DFT results

Crystal, Symmetry, Functional, Result
Hf4AgAu, P4/mmm, r2SCAN meta-GGA, unscreened plasma energy of free electrons 3.64 eV; least unscreened plasma energy over polarisations 3.13 eV; lowest plasmon 13.52 eV; sunlight absorbed by an opaque piece 45 %; daylight through a 10 nm film 23 %; width of hyperbolic range 0.00 eV
Cs2NaCdF6, Fm-3m, r2SCAN meta-GGA, unscreened plasma energy of free electrons 0.68 eV; lowest plasmon 0.56 eV; width of clear window above plasmon 0.21 eV; sunlight absorbed by an opaque piece 87 %; daylight through a 10 nm film 77 %; mean interband ε2 from 800 to 2500 nm 1.3
Sc4GaO, Cmcm, r2SCAN meta-GGA, unscreened plasma energy of free electrons 2.35 eV; least unscreened plasma energy over polarisations 1.85 eV; lowest plasmon 9.27 eV; sunlight absorbed by an opaque piece 49 %; daylight through a 10 nm film 27 %; width of hyperbolic range 0.00 eV
HgCd2In2Br6, P2/m, r2SCAN+rVV10, unscreened plasma energy of free electrons 1.64 eV; least unscreened plasma energy over polarisations 0.50 eV; lowest plasmon 2.09 eV; width of clear window above plasmon 0.39 eV; sunlight absorbed by an opaque piece 70 %; daylight through a 10 nm film 89 %
Mg2Rh6C, Fm-3m, r2SCAN meta-GGA, unscreened plasma energy of free electrons 4.73 eV; lowest plasmon 16.90 eV; plasmonic quality −ε1/ε2 at 633 nm 0.90; sunlight absorbed by an opaque piece 30 %; daylight through a 10 nm film 30 %; mean interband ε2 from 800 to 2500 nm 64
Th2Ag, I4/mcm, r2SCAN meta-GGA, unscreened plasma energy of free electrons 4.11 eV; least unscreened plasma energy over polarisations 3.63 eV; lowest plasmon 12.56 eV; plasmonic quality −ε1/ε2 at 633 nm 0.75; sunlight absorbed by an opaque piece 25 %; daylight through a 10 nm film 16 %
Mg3In8, C2/m, r2SCAN meta-GGA, unscreened plasma energy of free electrons 7.62 eV; least unscreened plasma energy over polarisations 7.47 eV; lowest plasmon 11.29 eV; plasmonic quality −ε1/ε2 at 633 nm 2.5; sunlight absorbed by an opaque piece 11 %; daylight through a 10 nm film 14 %
MgAg2Ga5, Pbam, r2SCAN meta-GGA, unscreened plasma energy of free electrons 7.16 eV; least unscreened plasma energy over polarisations 6.49 eV; lowest plasmon 12.99 eV; plasmonic quality −ε1/ε2 at 633 nm 1.1; sunlight absorbed by an opaque piece 18 %; daylight through a 10 nm film 13 %
Ti3GaAl2, Cmmm, r2SCAN meta-GGA, unscreened plasma energy of free electrons 4.78 eV; least unscreened plasma energy over polarisations 4.06 eV; lowest plasmon 16.99 eV; sunlight absorbed by an opaque piece 45 %; daylight through a 10 nm film 27 %; width of hyperbolic range 0.00 eV
Hf4VFe5, P4/mmm, r2SCAN meta-GGA, unscreened plasma energy of free electrons 3.64 eV; least unscreened plasma energy over polarisations 2.40 eV; lowest plasmon 18.90 eV; sunlight absorbed by an opaque piece 45 %; daylight through a 10 nm film 22 %; width of hyperbolic range 0.00 eV
Sr3Tl2Pb, Cmmm, r2SCAN meta-GGA, unscreened plasma energy of free electrons 4.57 eV; least unscreened plasma energy over polarisations 3.89 eV; lowest plasmon 10.68 eV; plasmonic quality −ε1/ε2 at 633 nm 1.4; sunlight absorbed by an opaque piece 30 %; daylight through a 10 nm film 49 %
NaAg2Cl4, Imma, r2SCAN+rVV10, unscreened plasma energy of free electrons 1.97 eV; least unscreened plasma energy over polarisations 1.47 eV; lowest plasmon 1.83 eV; width of clear window above plasmon 3.14 eV; sunlight absorbed by an opaque piece 75 %; daylight through a 10 nm film 90 %
Ca5Ag4, C2/m, r2SCAN meta-GGA, unscreened plasma energy of free electrons 3.87 eV; least unscreened plasma energy over polarisations 3.48 eV; lowest plasmon 9.07 eV; plasmonic quality −ε1/ε2 at 633 nm 1.2; sunlight absorbed by an opaque piece 27 %; daylight through a 10 nm film 48 %
YScMg4, F-43m, r2SCAN meta-GGA, unscreened plasma energy of free electrons 3.90 eV; lowest plasmon 11.34 eV; plasmonic quality −ε1/ε2 at 633 nm 0.07; sunlight absorbed by an opaque piece 36 %; daylight through a 10 nm film 34 %; mean interband ε2 from 800 to 2500 nm 37
BaMg4Sn2, P42/mnm, r2SCAN meta-GGA, unscreened plasma energy of free electrons 2.87 eV; least unscreened plasma energy over polarisations 2.59 eV; lowest plasmon 11.18 eV; sunlight absorbed by an opaque piece 42 %; daylight through a 10 nm film 19 %; width of hyperbolic range 0.00 eV
Sc3Ni4Al2, C2/m, r2SCAN meta-GGA, unscreened plasma energy of free electrons 3.74 eV; least unscreened plasma energy over polarisations 2.69 eV; lowest plasmon 14.24 eV; plasmonic quality −ε1/ε2 at 633 nm 0.07; sunlight absorbed by an opaque piece 41 %; daylight through a 10 nm film 27 %
ZrPd4In3, P4/mmm, r2SCAN meta-GGA, unscreened plasma energy of free electrons 4.81 eV; least unscreened plasma energy over polarisations 4.48 eV; lowest plasmon 12.18 eV; sunlight absorbed by an opaque piece 44 %; daylight through a 10 nm film 27 %; width of hyperbolic range 0.00 eV
ScRhCu2, I4/mmm, r2SCAN meta-GGA, unscreened plasma energy of free electrons 4.01 eV; least unscreened plasma energy over polarisations 3.71 eV; lowest plasmon 8.78 eV; sunlight absorbed by an opaque piece 47 %; daylight through a 10 nm film 23 %; width of hyperbolic range 0.00 eV
LaRh2P2, P4/nmm, r2SCAN meta-GGA, unscreened plasma energy of free electrons 3.25 eV; least unscreened plasma energy over polarisations 2.11 eV; plasmonic quality −ε1/ε2 at 633 nm 0.01; sunlight absorbed by an opaque piece 49 %; daylight through a 10 nm film 34 %; mean interband ε2 from 800 to 2500 nm 27
Y2HfAl9, P4/mmm, r2SCAN meta-GGA, unscreened plasma energy of free electrons 5.37 eV; least unscreened plasma energy over polarisations 5.25 eV; lowest plasmon 15.47 eV; sunlight absorbed by an opaque piece 39 %; daylight through a 10 nm film 17 %; width of hyperbolic range 0.00 eV
WCrB, Pnma, r2SCAN meta-GGA, unscreened plasma energy of free electrons 4.46 eV; least unscreened plasma energy over polarisations 4.02 eV; sunlight absorbed by an opaque piece 39 %; daylight through a 10 nm film 21 %; width of hyperbolic range 0.00 eV; mean interband ε2 from 800 to 2500 nm 51
Sc4PS3, Pm-3m, r2SCAN meta-GGA, unscreened plasma energy of free electrons 5.58 eV; lowest plasmon 19.07 eV; plasmonic quality −ε1/ε2 at 633 nm 0.62; sunlight absorbed by an opaque piece 41 %; daylight through a 10 nm film 76 %; mean interband ε2 from 800 to 2500 nm 3.0
Zr6Ir5Pd, P2/m, r2SCAN meta-GGA, unscreened plasma energy of free electrons 4.93 eV; least unscreened plasma energy over polarisations 4.45 eV; lowest plasmon 11.81 eV; plasmonic quality −ε1/ε2 at 633 nm 0.38; sunlight absorbed by an opaque piece 38 %; daylight through a 10 nm film 36 %
HfRh3Al2, P4/mmm, r2SCAN meta-GGA, unscreened plasma energy of free electrons 5.08 eV; least unscreened plasma energy over polarisations 4.68 eV; lowest plasmon 15.76 eV; plasmonic quality −ε1/ε2 at 633 nm 0.01; sunlight absorbed by an opaque piece 44 %; daylight through a 10 nm film 27 %